{"compound": "Ti3BiN", "space_group": "Cmcm, orthorhombic", "method": "r2SCAN", "volume of the unit cell [Å³]": 320.2, "number of formula units Z": 4}
{"compound": "Ti2VC", "space_group": "P6_3/mmc, hexagonal", "method": "r2SCAN+rVV10", "volume of the unit cell (8 atoms) [Å³]": 105.5}